GdAl2Si2 (P-3m1); DFT-r2SCAN; energy above hull (E_hull) 0.0 meV atom⁻¹; cohesive energy of the solid 4.52 eV/atom; density of states at the Fermi energy 0.35 per eV per atom; Sommerfeld parameter γ from the bare DOS at EF 4.05 mJ/(mol K²); density 4.38 g/cc
InSbTe2 (R-3m); r2SCAN+rVV10; energy above hull (E_hull) 89 meV atom⁻¹; cohesive energy of the solid 2.81 eV/atom; density of states at the Fermi energy 0.05 per eV per atom; Sommerfeld parameter γ from the bare DOS at EF 0.48 mJ/(mol K²); density 6.52 g/cc; formation energy with SOC -0.195 eV/atom
ScMn₂B₄ (scandium manganese boride) (#71); DFT-r2SCAN; energy above hull (E_hull) 64 meV atom⁻¹; cohesive energy of the solid 5.63 eV/atom; density of states at the Fermi energy 0.28 per eV per atom; Sommerfeld parameter γ from the bare DOS at EF 4.62 mJ/(mol K²); density 5.12 g/cc
Fe-Ni-Pt compound FeNiPt₆ (#123); DFT-r2SCAN; energy above hull (E_hull) 17 meV atom⁻¹; cohesive energy of the solid 5.62 eV/atom; density of states at the Fermi energy 0.92 per eV per atom; Sommerfeld parameter γ from the bare DOS at EF 17.28 mJ/(mol K²); density 18.43 g/cc; formation energy with SOC -0.181 eV/atom
Cu₃OF₅ (#2); DFT-r2SCAN; energy above hull (E_hull) 79 meV atom⁻¹; cohesive energy of the solid 3.64 eV/atom; density of states at the Fermi energy 0.15 per eV per atom; Sommerfeld parameter γ from the bare DOS at EF 3.15 mJ/(mol K²); density 5.08 g/cc
La₃Rh₉P₂ (lanthanum rhodium phosphide) (#164); DFT-r2SCAN; energy above hull (E_hull) 12 meV atom⁻¹; cohesive energy of the solid 5.67 eV/atom; density of states at the Fermi energy 0.59 per eV per atom; Sommerfeld parameter γ from the bare DOS at EF 19.5 mJ/(mol K²); density 9.59 g/cc
Zr-Nb-Fe compound ZrNbFe₄ (#216); DFT-r2SCAN; energy above hull (E_hull) 28 meV atom⁻¹; cohesive energy of the solid 5.22 eV/atom; density of states at the Fermi energy 0.84 per eV per atom; Sommerfeld parameter γ from the bare DOS at EF 11.88 mJ/(mol K²); density 7.89 g/cc
Sc-Mg-Cu compound ScMg₅Cu₆ (#65); DFT-r2SCAN; energy above hull (E_hull) 69 meV atom⁻¹; cohesive energy of the solid 3.09 eV/atom; density of states at the Fermi energy 0.36 per eV per atom; Sommerfeld parameter γ from the bare DOS at EF 10.2 mJ/(mol K²); density 4.87 g/cc
Ti₈Ga₂C₃N₃ (#164); DFT-r2SCAN; energy above hull (E_hull) 15 meV atom⁻¹; cohesive energy of the solid 6.31 eV/atom; density of states at the Fermi energy 0.34 per eV per atom; Sommerfeld parameter γ from the bare DOS at EF 12.6 mJ/(mol K²); density 5.40 g/cc
Ca₂Pd₆SiB (#166); DFT-r2SCAN; energy above hull (E_hull) 55 meV atom⁻¹; cohesive energy of the solid 4.64 eV/atom; density of states at the Fermi energy 0.35 per eV per atom; Sommerfeld parameter γ from the bare DOS at EF 8.2 mJ/(mol K²); density 7.31 g/cc
NaCaNi (P-3m1); DFT-r2SCAN; energy above hull (E_hull) 6 meV atom⁻¹; cohesive energy of the solid 2.67 eV/atom; density of states at the Fermi energy 0.51 per eV per atom; Sommerfeld parameter γ from the bare DOS at EF 3.63 mJ/(mol K²); density 2.26 g/cc
Pd-In-Al compound Pd₁₄InAl (#123); DFT-r2SCAN; energy above hull (E_hull) 18 meV atom⁻¹; cohesive energy of the solid 4.25 eV/atom; density of states at the Fermi energy 1.02 per eV per atom; Sommerfeld parameter γ from the bare DOS at EF 38.4 mJ/(mol K²); density 11.24 g/cc
Ni₃Si (nickel silicide) (#194); DFT-r2SCAN; energy above hull (E_hull) 31 meV atom⁻¹; cohesive energy of the solid 5.06 eV/atom; density of states at the Fermi energy 0.49 per eV per atom; Sommerfeld parameter γ from the bare DOS at EF 4.60 mJ/(mol K²); density 8.13 g/cc [lab value: Ni3Si (Pm-3m): density = 7.87 g/cm³]
Pd-Zn-Al compound Pd₂Zn₃Al (#15); DFT-r2SCAN; energy above hull (E_hull) 58 meV atom⁻¹; cohesive energy of the solid 3.20 eV/atom; density of states at the Fermi energy 0.23 per eV per atom; Sommerfeld parameter γ from the bare DOS at EF 3.24 mJ/(mol K²); density 8.61 g/cc
Ba-Rh-Al compound BaRhAl₄ (#51); DFT-r2SCAN; energy above hull (E_hull) 14 meV atom⁻¹; cohesive energy of the solid 4.23 eV/atom; density of states at the Fermi energy 0.32 per eV per atom; Sommerfeld parameter γ from the bare DOS at EF 4.62 mJ/(mol K²); density 4.46 g/cc
Ba-Ag-Ga-Sn compound Ba₂AgGa₄Sn₃ (#115); DFT-r2SCAN; energy above hull (E_hull) 64 meV atom⁻¹; cohesive energy of the solid 3.22 eV/atom; density of states at the Fermi energy 0.43 per eV per atom; Sommerfeld parameter γ from the bare DOS at EF 10.2 mJ/(mol K²); density 6.46 g/cc; formation energy with SOC -0.412 eV/atom